Calculated properties

compound & space group & method & remark & result \\
\hline
cesium potassium manganese sulfide CsK2MnS4 & #121 & TASK & another spin order may be lower & total spin moment 2.0 μB/formula unit \\
MoSe2 & C2/m & r²SCAN+rVV10 & - & net magnetic moment 0.00 μB per formula unit \\
Ga6Te5Se & P-62m & r²SCAN+rVV10 & - & total magnetic moment per formula unit 0.00 μB \\
RuIrO5 & P-1 & r²SCAN+rVV10 & - & magnetic moment 0.00 μB/formula unit \\
Mn-Co-Ir compound Mn4CoIr3 & #139 & PBEsol & another spin order may be lower & magnetic moment per formula unit 15.78 μB \\
MnSO4 & Cmcm & rSCAN & other calculations of this phase find no net moment & magnetic moment 5.00 μB/formula unit \\
Co-Mn-In compound Co2MnIn & #225 & r²SCAN & the magnetic order is undecided & magnetic moment per formula unit 0.00 μB \\
Ge3Te4 & #160 & rev-vdW-DF2 & - & total magnetic moment 0.00 μB/formula unit \\
RuTl2Cl4F2 & #12 & r²SCAN+rVV10 & - & total spin moment 0.00 μB per formula unit \\
scandium rhodium iridium silicide Sc6Rh8Ir8Si7 & #225 & r²SCAN & - & total magnetic moment per formula unit 0.00 μB \\
Pb2ZrRuO6 & Fm-3m & RPBE & another spin order may be lower & net magnetic moment 2.0 μB/formula unit \\
Ba3SrTi4O12 & I4mm & r²SCAN+rVV10 & - & total magnetic moment per formula unit 0.00 μB \\
Co-Pt-Cu compound Co2Pt2Cu3 & #12 & vdW-DF & another spin order may be lower & total magnetic moment 3.80 μB/formula unit \\
Heusler GaPd2Li & #225 & PBEsol & - & total spin moment 0.00 μB/formula unit \\
RhAu & I41/amd & r²SCAN+D3(BJ) & another spin order may be lower & net magnetisation per formula unit 1.08 Bohr magnetons \\
Hf-Mn-Bi compound Hf4Mn7Bi4 & #164 & r²SCAN & - & total magnetic moment per formula unit 0.00 μB \\
cesium mercury chloride CsHg2Cl5 & #157 & r²SCAN+rVV10 & - & magnetic moment 0.00 μB per formula unit \\
V-Mo compound V4Mo & #166 & r²SCAN & - & total spin moment 0.00 μB per formula unit \\
Ti47CuGe48 & Pm & r²SCAN & - & total magnetic moment 0.00 μB/formula unit \\
wurtzite BeS & P63mc & r²SCAN+rVV10 & - & magnetic moment per formula unit 0.00 μB \\
indium tin telluride InSnTe2 & #166 & r²SCAN & - & magnetic moment per formula unit 0.00 μB \\
Li2TlVO4 & P2/c & PBE+U & - & total spin moment 0.00 μB per formula unit \\
Co-Ir-Al compound Co2IrAl3 & #123 & r²SCAN & other calculations of this phase find no net moment & total magnetic moment 0.59 μB/formula unit \\
WCoB & Pnma & PBE & - & total spin moment per formula unit 0.00 μB \\
InAsTe & #62 & r²SCAN+rVV10 & - & total magnetic moment per formula unit 0.00 μB \\
cerium gadolinium nitride CeGdN2 & #166 & r²SCAN & the magnetic order is undecided & magnetic moment 6.37 μB/formula unit \\
lanthanum ruthenium manganese silicide LaRuMnSi2 & #5 & HSE06 & another spin order may be lower & total spin moment 3.57 μB/formula unit \\
aluminum manganese tungsten oxide Al2MnWO8 & #65 & TASK & other calculations of this phase find no net moment & net moment per formula unit 3.0 μB \\
silver palladium fluoride AgPdF3 & #167 & r²SCAN & - & magnetic moment 0.00 μB per formula unit \\
yttrium osmium boride YOs3B2 & #191 & r²SCAN & - & net magnetic moment 0.00 μB per formula unit \\
MgMnPd2 & R-3m & PBEsol & - & magnetic moment 0.00 μB/formula unit \\
CsTlVF2Br4 & I-4m2 & TM & another spin order may be lower & magnetic moment 1.00 μB per formula unit \\